Calculated properties

- Sc3ZnN in Pm-3m, No. 221: HSE06 Poisson's ratio (Hill average) 0.175, longitudinal speed of sound in a polycrystal 7.547 km/s, transverse speed of sound in a polycrystal 4.738 km/s, elastic Debye temperature 604.6 K
- Ba6Mg19Al4 in F-43m: BEEF-vdW density 2.79 g/cm³, energy above competing phases 5 meV/atom, states at Fermi level 0.53 per eV per atom
- Bi3AsS6 in Cmc21, No. 36, holes: r2SCAN + spin-orbit coupling (remark: The undoped crystal's own electrons and holes change the coefficient by 10 μV/K or more up to 10¹⁸ per cm³ at 900 K, and the second set's often at heavier doping and lower temperature too. Those values hang on the gap, and on giving electrons and holes the same relaxation time. r2SCAN usually makes a gap too narrow. HSE06 gives these bands a gap of 1.38 eV) Seebeck coefficient at 900 K (doping 1e+18 per cm³) 391 μV/K, Seebeck coefficient at 900 K (doping 1e+19 per cm³) 552 μV/K, Seebeck coefficient at 900 K (doping 1e+20 per cm³) 363 μV/K, Seebeck coefficient at 900 K (doping 1e+21 per cm³) 164 μV/K
- Mg2Cr5C3 in P21/m: r²SCAN volume 11.7 Å³ per atom
- Ag4Sn2Se5 in R-3m, No. 166: r2SCAN+rVV10 mean Bader charge (Ag) 0.33 e, mean Bader charge (Sn) 0.97 e, mean Bader charge (Se) -0.66 e
- C16H18NPS2 in P-1: r2SCAN+rVV10 hole mass (at 12° from a) 5.1 m_e, hole mass (at 15° from the normal to the ab plane) 14 m_e, hole mass (at 9° from the normal to the ac plane) 27 m_e
- Sn2O(SO4) in P-421c: r2SCAN + spin-orbit coupling valence spin splitting 0.00 meV, conduction spin splitting 0.00 meV
- Rb2Hg3Sn2S8 in P21/c, No. 14: r2SCAN+rVV10 bulk modulus 20 GPa
- FrCrF6 in C2/m, No. 12: r2SCAN+U site moments (Cr) 0.86 μB
- Zn5Ga2 in I4/mmm, No. 139: r²SCAN width of hyperbolic range 0.00 eV, mean interband ε2 from 800 to 2500 nm 76
- AgAl in Pnma, No. 62: PET-OMat-S (machine-learned potential) lowest optical phonon at the zone centre (negative if imaginary) 30.49 cm⁻¹
- Ta4N5 in I4/m, dilute Pt solute: r²SCAN (remark: it replaces N) heat of solution at saturation 3.42 eV, change of volume 7.9 Å³ per solute atom
- Sr2Rh4ZnGe3 in P-4m2: r²SCAN resistivity times mean free path along worst axis 28.6 ×10⁻¹⁶ Ω m²
- EuNi2Si2N in I4/mmm, No. 139: r²SCAN electrons per atom (filled shells, Eu 5d) 1.6, band centre from the Fermi level (filled shells, Eu 5d) -3.63 eV, electrons per atom (filled shells, Eu 4f) 6.8, band centre from the Fermi level (filled shells, Eu 4f) -0.52 eV, electrons per atom (filled shells, Ni 3d) 8.9, band centre from the Fermi level (filled shells, Ni 3d) -2.59 eV
- C12H8O2S in P21, No. 4: r2SCAN+rVV10 bulk over shear modulus 1.99, longitudinal sound speed 3.47 km/s, transverse sound speed 1.90 km/s, mean sound speed 2.12 km/s, Debye temperature 289 K, minimum lattice thermal conductivity 0.85 W/(m K)
- Y3Sc2Al3O12 in Ia-3d: r2SCAN+rVV10 energy of formation -3.76 eV per atom